Computed values

[DFT-r2SCAN] HgPu2O2 [I4/mmm]: bare intraband plasma frequency ħω_p = 2.09 eV, lowest plasmon frequency = 13.96 eV, plasmonic quality factor −ε1/ε2 at 633 nm = 0.44, solar absorptivity of the opaque material = 52 %, visible light transmission (VLT) through a 10 nm film = 58 %, avg. Im ε_inter for λ from 800 to 2500 nm = 24
[DFT-r2SCAN] Sr2MgPd3Sn4 [P-4m2]: bare intraband plasma frequency ħω_p = 4.85 eV, lowest of the three principal unscreened plasma energies = 3.92 eV, lowest plasmon frequency = 11.99 eV, plasmonic quality factor −ε1/ε2 at 633 nm = 1.1, solar absorptivity of the opaque material = 36 %, visible light transmission (VLT) through a 10 nm film = 50 %
[DFT-r2SCAN] ZrTiRh [Imma]: bare intraband plasma frequency ħω_p = 3.35 eV, lowest of the three principal unscreened plasma energies = 3.24 eV, lowest plasmon frequency = 9.63 eV, plasmonic quality factor −ε1/ε2 at 633 nm = 0.00, solar absorptivity of the opaque material = 40 %, visible light transmission (VLT) through a 10 nm film = 18 %
[DFT-r2SCAN] Sc2PdGe3 [Cm]: bare intraband plasma frequency ħω_p = 3.53 eV, lowest of the three principal unscreened plasma energies = 3.29 eV, lowest plasmon frequency = 16.16 eV, solar absorptivity of the opaque material = 41 %, visible light transmission (VLT) through a 10 nm film = 20 %, width of the hyperbolic region = 0.00 eV
[DFT-r2SCAN] Ba2Cu15Zn2 [R-3m]: bare intraband plasma frequency ħω_p = 3.92 eV, lowest of the three principal unscreened plasma energies = 3.55 eV, lowest plasmon frequency = 9.86 eV, plasmonic quality factor −ε1/ε2 at 633 nm = 1.2, solar absorptivity of the opaque material = 28 %, visible light transmission (VLT) through a 10 nm film = 34 %
[DFT-r2SCAN] YTi2Ru3 [P4/mmm]: bare intraband plasma frequency ħω_p = 4.96 eV, lowest of the three principal unscreened plasma energies = 4.63 eV, lowest plasmon frequency = 11.55 eV, solar absorptivity of the opaque material = 43 %, visible light transmission (VLT) through a 10 nm film = 15 %, width of the hyperbolic region = 0.00 eV
[DFT-r2SCAN] PdCu5Ga2 [Pbam]: bare intraband plasma frequency ħω_p = 6.71 eV, lowest of the three principal unscreened plasma energies = 6.47 eV, plasmonic quality factor −ε1/ε2 at 633 nm = 0.73, solar absorptivity of the opaque material = 25 %, visible light transmission (VLT) through a 10 nm film = 31 %, avg. Im ε_inter for λ from 800 to 2500 nm = 31
[DFT-r2SCAN] VRuRhAl [F-43m]: bare intraband plasma frequency ħω_p = 1.94 eV, lowest plasmon frequency = 18.42 eV, solar absorptivity of the opaque material = 44 %, visible light transmission (VLT) through a 10 nm film = 14 %, avg. Im ε_inter for λ from 800 to 2500 nm = 28
[DFT-r2SCAN] Sc4SbP2 [Cmcm]: bare intraband plasma frequency ħω_p = 2.25 eV, lowest of the three principal unscreened plasma energies = 1.27 eV, lowest plasmon frequency = 16.35 eV, solar absorptivity of the opaque material = 59 %, visible light transmission (VLT) through a 10 nm film = 33 %, width of the hyperbolic region = 0.00 eV
[DFT-r2SCAN] ScIrSi [Pnma]: bare intraband plasma frequency ħω_p = 1.92 eV, lowest of the three principal unscreened plasma energies = 1.50 eV, lowest plasmon frequency = 19.87 eV, solar absorptivity of the opaque material = 53 %, visible light transmission (VLT) through a 10 nm film = 25 %, width of the hyperbolic region = 0.00 eV
[DFT-r2SCAN] La2Ni3PdP4 [P-4m2]: bare intraband plasma frequency ħω_p = 3.54 eV, lowest of the three principal unscreened plasma energies = 2.66 eV, lowest plasmon frequency = 16.36 eV, solar absorptivity of the opaque material = 48 %, visible light transmission (VLT) through a 10 nm film = 32 %, width of the hyperbolic region = 0.00 eV
[DFT-r2SCAN] MgIrIn [Pmmm]: bare intraband plasma frequency ħω_p = 6.42 eV, lowest of the three principal unscreened plasma energies = 5.45 eV, lowest plasmon frequency = 12.66 eV, plasmonic quality factor −ε1/ε2 at 633 nm = 0.31, solar absorptivity of the opaque material = 42 %, visible light transmission (VLT) through a 10 nm film = 59 %